{"compound": "Al₄C₂SeS", "space_group": "I4̄, no. 82", "system": "neutral V_{Se}, selenium chemical potential at its upper limit", "method": "r²SCAN", "E_f [eV]": 4.12}
{"compound": "amorphous Ge₁₅Sb₁₂Se₄₇Te₂₆", "method": "r2SCAN+rVV10", "remark": "a learned potential made the glass; this method failed its lab check; its conductivities tend to be low", "κAF(300 K) [W/(m·K)]": 0.133, "thermal diffusivity α at 300 K [mm²/s]": 0.109}
{"compound": "CuMnYSi₂", "space_group": "I4̄m2, no. 119", "method": "r²SCAN", "first-neighbor distance r(Si–Si) [Å]": 2.38, "Cu–Si nearest-neighbor distance [Å]": 2.42, "Mn–Si nearest-neighbor distance [Å]": 2.42, "Y–Si nearest-neighbor distance [Å]": 3.06}
{"compound": "LiCm₂RuO₆", "space_group": "P2₁/c, no. 14", "method": "r2SCAN shifted to the HSE06 gap", "n(0)": 2.50, "clamped-ion dielectric permittivity ε(∞)": 6.27, "n at 589 nm": 2.82, "long-wavelength Δn": 0.097, "Δn at 589 nm": 0.176, "energy at which direct absorption first reaches 1 per micrometre [eV]": 2.43}
{"compound": "Bi₆ZnO₁₅P₂", "space_group": "C2, no. 5", "system": "Oᵢ", "method": "r2SCAN with HSE06 band edges", "triple donor level (3+/2+) below Ec [eV]": 3.34, "double donor level (2+/1+) above Ev [eV]": 0.87, "double donor level (2+/1+) below Ec [eV]": 3.19, "donor level (1+/0) above Ev [eV]": 1.02, "donor level (1+/0) below Ec [eV]": 3.04}
{"compound": "LiPm2FeO6", "space_group": "R-3", "method": "HSE", "remark": "4f moments left out", "largest unsigned sphere-projected magnetic moment among iron sites [μB]": 2.67}
{"compound": "ScAsS3", "space_group": "Pnma", "system": "S on As's site", "method": "r2SCAN+rVV10 with HSE06 band edges", "unpaired-spin count for q = +1": 0.00, "unpaired-spin count for q = 0": 1, "unpaired-spin count for q = -1": 0.00}
{"compound": "Ni2Te3", "space_group": "R-3m", "method": "r2SCAN+rVV10", "density of states at the Fermi energy [per eV per atom]": 0.53}
{"compound": "SiAs₂Te₄", "space_group": "R3̄m, no. 166", "method": "r2SCAN + SOC", "remark": "The undoped crystal's own electrons and holes change the coefficient by 10 μV/K or more up to 10²⁰ per cm³ at 300 K, up to 10²⁰ at 600 K and up to 10²¹ at 900 K, and the second set's often at heavier doping and lower temperature too. Those values, of which some even have their sign reversed, hang on the overlap, and on giving electrons and holes the same relaxation time. r2SCAN can close a real gap. HSE06 gives these bands a gap of 0.02 eV", "σaa/τ at zero doping and T = 300 K [×10¹⁸ per Ω m s]": 15, "σaa/τ at zero doping and T = 600 K [×10¹⁸ per Ω m s]": 28, "undoped electrical conductivity over relaxation time along the c axis at 300 K [×10¹⁸ per Ω m s]": 8.3, "undoped electrical conductivity over relaxation time along the c axis at 600 K [×10¹⁸ per Ω m s]": 16}
{"compound": "AsSe₂S", "space_group": "P1, no. 1", "method": "r²SCAN", "formation energy from the elements [eV/atom]": -0.06}
{"compound": "C₉H₈MnO₆", "space_group": "P2₁, no. 4", "system": "(001) face, terminated by 2 H (out of C₂H₃), with 2 C (out of C₂H), CH, C, H (out of C₂H), C₂H (out of C₂H₃) and CHO beneath, from the bulk band edges", "method": "r2SCAN+rVV10", "surface ionisation energy [eV]": 4.13}
{"compound": "MgRuO4", "space_group": "P2/c", "method": "HSE", "calculated direct band gap [eV]": 1.46}
{"compound": "MnMg₂Lu₃S₈", "space_group": "R3̄m, no. 166", "method": "r²SCAN", "mean Bader charge on lutetium atoms [e]": 2.00, "mean Bader charge on magnesium atoms [e]": 1.69, "mean Bader charge on manganese atoms [e]": 1.38, "mean Bader charge on sulfur atoms [e]": -1.34}
{"compound": "Rb3NdTm2O6", "space_group": "C2/m", "method": "r²SCAN", "remark": "4f levels left out", "convex hull distance ΔE_hull [meV atom⁻¹]": 11, "density ρ [g/cm^3]": 6.72}
{"compound": "Li₃TaO₄ (trilithium tantalate)", "space_group": "Pmn2₁, no. 31", "method": "r²SCAN", "5d-projected electron count per Ta site in the occupied bands": 2.5, "barycentre of the filled part of the Ta 5d band referenced to the valence band edge Ev [eV]": -2.45, "2p-projected electron count per O site in the occupied bands": 5.1, "barycentre of the filled part of the O 2p band referenced to the valence band edge Ev [eV]": -1.30}
{"compound": "Ba2TbSbO6", "space_group": "Fm-3m", "method": "r²SCAN", "bulk elastic modulus [GPa]": 145}